r²SCAN+rVV10 gives Tl3CuTe2Se6 (space group C2/m) an average QTAIM atomic volume of Tl of 28.9 Å³, an average QTAIM atomic volume of Cu of 13.2 Å³, an average QTAIM atomic volume of Te of 23.4 Å³ and an average QTAIM atomic volume of Se of 27.8 Å³.
r²SCAN+rVV10 predicts that C14H32Cl8Fe2N4O6 (space group P-1) has a computed smallest valence-to-conduction band separation at the same k-point of 1.78 eV.
r²SCAN+rVV10 gives rhombohedral HgIn(01-12) on a β-W(110) substrate an interface separation energy of 2.90 J m-2, a shortest film–substrate distance of 2.84 angstrom and a contact potential difference Φ(HgIn) − Φ(W) of -0.766 eV.
r²SCAN+rVV10 with HSE06 band edges predicts that the scandium vacancy in BiScS3 (bismuth scandium sulfide) (space group P2_1/m) (growth conditions giving the lowest defect formation energy) (remark: further charges may be stable) has an E_f(q = +3, E_F = E_VBM) of 1.54 eV, an E_f(q = +2, E_F = E_VBM) of 2.23 eV, an E_f(q = +1, E_F = E_VBM) of 1.86 eV, an E_f(q = -1, E_F = E_VBM) of 2.71 eV and an E_f(q = -3, E_F = E_VBM) of 3.78 eV.
r²SCAN+rVV10 predicts that C6H3Br3N2 (space group Pca2_1) has a b-axis hole mass m_h,b of 10 m0, an effective mass of holes in the a direction of 16 m0 and a hole mass parallel to the c-axis of 35 m0.
r2SCAN gives Ti4PS5 (space group C2/m) an elastic stiffness constant C11 of 206 GPa, an elastic stiffness constant C12 of 31.4 GPa, an elastic stiffness constant C13 of 24.0 GPa, an elastic stiffness constant C22 of 185 GPa, an elastic stiffness constant C23 of 53.6 GPa and an elastic stiffness constant C33 of 134 GPa.
r2SCAN gives Ca2LaRh (space group Cmcm) a plasma frequency of 1.7 eV, an rms Fermi velocity of 0.30 ×10⁶ m/s, a density of states at the Fermi level for both spins of 0.39 per eV per atom, an electron-phonon coupling strength of 0.14, a transport EPC parameter of 0.14 and a phonon energy at which the cumulative transport electron-phonon coupling reaches half its total of 8.5 meV.
r²SCAN+rVV10 gives HgNiSe2 (mercury nickel selenide) (space group I4/mcm) a volumetric mass density of 7.99 g/cm3, an energy relative to competing phases of 216 meV per atom, a cohesive energy per atom of 2.87 eV per atom and a density of states at the Fermi energy of 0.43 per eV per atom.